Within DFT-HSE06, Ag2InGeSe4 [Pmn21] is found to have a calculated electronic band gap of 0.00 eV. Within r2SCANh, α-ZrW2O8 is found to have a heat of formation of -2.64 eV atom⁻¹. Within DFT-r2SCAN, AuRh2S4 [Fd-3m] is found to have an average net Bader charge per Au atom of 0.27 e, an average net Bader charge per Rh atom of 0.61 e and an average net Bader charge per S atom of -0.37 e. Within r2SCAN+rVV10, the (001) surface of Ba4In2Te2S5 [P4/mbm] (ending in half a plane of Te over In) is found to have a vertical relaxation of surface tellurium (negative towards the centre of the slab) of 0.03 Å. Within DFT-r2SCAN, BiCl5 [P63/mmc] (remark: doubtful: it includes the strain energy of another functional's geometry) is found to have a heat of formation of -0.62 eV atom⁻¹. Within DFT-HSE06, a random alloy of CuAlTe0.208S1.792 [I-42d] is found to have a calculated SOC-corrected band gap of 2.78 eV. The (013) surface of BaY2F8 [I222] was studied in DFT-r2SCAN, where its VBM depth below vacuum equals 8.47 eV. Within PET-MAD-S 1.6 (machine-learned potential), SrCuSb [P63/mmc] is found to have a V/N of 26.1 A^3/atom. Within DFT-r2SCAN, RhSi3P2 [P1] is found to have a refractive index with the optical electric field at polar angle 71° from the z-axis and azimuthal angle −176° from the x-axis of 3.930, a refractive index with the optical electric field at polar angle 83° from the z-axis and azimuthal angle 92° from the x-axis of 4.109 and a refractive index with the optical electric field at polar angle 21° from the z-axis and azimuthal angle −17° from the x-axis of 4.221. orthorhombic Pd7Se4(100) on hexagonal GaN(11-20) was studied in r2SCAN+rVV10, where its smallest cross-interface atomic separation equals 2.11 Å. NbCu3 [Pmmn] was studied in DFT-r2SCAN, where its principal component of the electric field gradient at the niobium site equals -4.30 ×10²¹ V/m², its η_Q(Nb) equals 0.91, its magnitude of the Nb quadrupole coupling constant equals 33.2 MHz and its position of the highest-frequency peak in the niobium NQR spectrum equals 5.15 MHz. Within DFT-r2SCAN, CaCuGa [C2/m] is found to have an ε_2 at 3 eV excluding the intraband (Drude) term of 9.0 and an ε_2 at 5 eV excluding the intraband (Drude) term of 5.4. BaCoCr2O8 [C2/m] was studied in r2SCAN+U, where its principal component of the electric field gradient at the barium site equals -16.0 ×10²¹ V/m², its η_Q(Ba) equals 0.03, its magnitude of the Ba quadrupole coupling constant equals 91.5 MHz, its position of the highest-frequency peak in the barium NQR spectrum equals 45.8 MHz, its principal component of the electric field gradient at the cobalt site equals 9.15 ×10²¹ V/m² and its η_Q(Co) equals 0.50. Cs2SO3 [P-3m1] was studied in r2SCAN + SOC, where its VB spin splitting equals 0.00 meV, its linear spin-splitting coefficient for holes equals 0.00 eV Å, its conduction-band spin splitting Δ_c equals 0.00 meV and its conduction band spin splitting parameter α_c equals 0.00 eV Å. Within r2SCAN+rVV10, Ir(111) on TiO2-ended SrTiO3(001) (cubic perovskite structure) is found to have an interface spacing of 2.15 Å. Nb3Mo3B4 [Amm2] was studied in DFT-r2SCAN, where its G equals 195 GPa, its Young modulus equals 475 GPa, its negative ratio of transverse to axial strain equals 0.22, its theoretical density equals 8.44 g/cm^3, its modulus of hydrostatic compression equals 283 GPa and its A_U equals 0.06. Within PET-OMat-S (machine-learned potential), Au4In3Sb [Pmm2] (remark: doubtful: it relaxed to a cell whose proportions differ from the given one's by over 8%) is found to have a heat of formation of -0.18 eV atom⁻¹. Within DFT-r2SCAN, ScAgZn4 [P6/mmm] is found to have an average net Bader charge per Sc atom of 1.51 e, an average net Bader charge per Ag atom of -0.47 e and an average net Bader charge per Zn atom of -0.26 e. LaRh2Zn2 [I4/mmm] was studied in DFT-r2SCAN, where its occupation n_5d per La atom equals 2.2, its lanthanum 5d band centre (filled states only, Fermi level at zero) equals -2.71 eV, its occupation n_4f per La atom equals 0.2, its lanthanum 4f band centre (filled states only, Fermi level at zero) equals -1.86 eV, its occupation n_4d per Rh atom equals 8.6 and its rhodium 4d band centre (filled states only, Fermi level at zero) equals -2.12 eV. TiTaMo6 [P4/mmm] was studied in DFT-r2SCAN, where its absorption cross section per unit volume of a small sphere in water from 400 to 700 nm equals 10 μm²/μm³ and its absorption cross section per unit volume of a small sphere in water from 700 to 1350 nm equals 3.7 μm²/μm³. Holes in K2MoO2S2 [C2/c] was studied in r2SCAN + SOC, where its thermopower at 900 K for a doping level of 1e+18 cm⁻³ equals 737 uV/K, its thermopower at 900 K for a doping level of 1e+19 cm⁻³ equals 539 uV/K, its thermopower at 900 K for a doping level of 1e+20 cm⁻³ equals 340 uV/K and its thermopower at 900 K for a doping level of 1e+21 cm⁻³ equals 138 uV/K. Within DFT-HSE06, Sc2Se2S [Immm] is found to have a calculated electronic band gap of 1.21 eV. Within DFT-r2SCAN, palmierite-type Ba3Nb2O8 [R-3m] (-1.6% biaxial strain in the (0001) plane) (remark: without LO-TO splitting) is found to have a highest Γ-point phonon frequency of 859 cm^-1. Within r2SCAN+rVV10 with HSE06 band edges, Sn on In's site in AgZn2InTe4 [I-42m] (in the growth that favours it most) is found to have an E_form (E_F at midgap) of 0.68 eV. SrIn2Sn [P21/m] was studied in DFT-r2SCAN, where its reflectance at a wavelength of 450 nm equals 57 %, its reflectance at a wavelength of 550 nm equals 58 %, its reflectance at a wavelength of 633 nm equals 58 % and its reflectance at a wavelength of 650 nm equals 58 %. Within DFT-r2SCAN, LaPtCuSn2 [P21/m] is found to have an unscreened Drude plasma frequency ħω_p of 4.94 eV, a minimum unscreened plasma energy over polarizations of 4.08 eV, an energy of the lowest plasmon mode of 12.94 eV, a percentage of solar radiation absorbed by an opaque slab of 44 %, a visible transmittance T_vis at a film thickness of 10 nm of 30 % and a spectral width of the indefinite-permittivity range of 0.00 eV. cubic Cu3Au(111) on rhombohedral Al2O3(01-12) was studied in r2SCAN+rVV10 (remark: this method failed a lab check: work of separation), where its work of separation (WoS) equals 1.27 J/m2. RhVO4 [Cc] was studied in r2SCAN+U, where its bulk modulus B equals 155 GPa. The 99Ru Mössbauer spectrum of TiCoRuAl [F-43m] was studied in DFT-r2SCAN, where its δ(Ru) relative to metallic Ru equals -0.15 mm/s and its Ru quadrupole interaction eQV_zz equals 0.00 mm/s. cubic Laves phase YPt2(110) on cubic BP(110) was studied in r2SCAN+rVV10, where its smallest cross-interface atomic separation equals 2.22 Å and its interface dipole Δ equals -1.17 eV. Within r2SCAN+U, a (010) slab of BaCr2(P2O7)2 [P-1] (terminated by half a layer of Ba, with O beneath, from the bulk band edges) is found to have a VBM depth below vacuum of 6.30 eV. BiVO4 [C2/c] was studied in DFT-r2SCAN, where its electron density-of-states effective mass equals 6.3 m_0, its effective density of states for electrons at T = 300 K equals 3.9e+20 per cm³, its energy separation between the two lowest conduction bands equals 0.07 eV, its hole effective mass m_p* equals 1.5 m_0, its m_dh* equals 2.3 m_0 and its effective density of states for holes at T = 300 K equals 8.8e+19 per cm³.